First-principles data

compound	symmetry	theory	energy of formation [eV/atom]
IrLaPO	P4/nmm	DFT (r2SCAN)	-2.16